| compound | symmetry | functional | remark | result |
|---|---|---|---|---|
| CrMo2C2 | #166 | HISS | another spin order may be lower | magnetic moment 1.96 μB/formula unit |
| Sr2FeNiO6 | #123 | PBE | - | net magnetic moment 4.38 μB per formula unit |
| Mg3MoN4 | I-43m | HSE06 | - | total spin moment per formula unit 0.00 μB |
| CrMn3O8 | C2/m | r2SCAN | - | magnetic moment 1.00 μB/formula unit |
| CoNiCu | #44 | r2SCAN | another spin order may be lower | net moment 2.58 μB/formula unit |
| ScMnNi2 | #123 | optB86b-vdW | - | M_tot 3.94 μB per formula unit |
| BaCu6Ge2S8 | #57 | HSE06 | - | total spin moment 0.00 μB/formula unit |
| AgSbSe | P21/c | r2SCAN | - | magnetic moment 0.00 μB/formula unit |
| TlAs4O6Br | #191 | optB86b-vdW | - | net moment 0.00 μB/formula unit |
| LiMn6Zn2Ge4 | Amm2 | r2SCAN | - | total magnetic moment 0.00 μB/formula unit |
| Cu8Ga7NbO16 | #1 | r2SCAN | - | total spin moment per formula unit 0.00 μB |
| La2RuI2 | #166 | r2SCAN+rVV10 | - | magnetic moment per formula unit 0.00 μB |